{"formula": "NaPbIn2Br5", "sg": "Cmc21", "xc": "r²SCAN+rVV10", "principal EFG component Vzz at the Na site [×10²¹ V/m²]": -0.65, "ηQ(Na)": 0.37, "modulus of the sodium nuclear quadrupole coupling e²Qq/h [MHz]": 1.64, "position of the highest-frequency peak in the sodium NQR spectrum [MHz]": 0.837, "principal EFG component Vzz at the Pb site [×10²¹ V/m²]": 4.24, "ηQ(Pb)": 0.39}